First-principles data

At the PBEsol+DMFT level, Sr2IrCoSi2 [P-4m2] shows an electronic specific heat coefficient of 7.176 mJ/(mol K²).
At the PBEsol+DMFT level, Zr2Nb [Cmcm] shows an electronic specific heat coefficient of 10.515 mJ/(mol K²).